Simulation summary

When CaZn2Ga2 (I4/mmm) is calculated with r2SCAN, the quadrupole coupling size (Zn) is 5.05 MHz, the highest NQR line (Zn) is 1.51 MHz, the field gradient Vzz (Ga) is -0.21 ×10²¹ V/m², the field gradient's asymmetry (Ga) is 0.00, the quadrupole coupling size (Ga) is 0.856 MHz and the highest NQR line (Ga) is 0.428 MHz.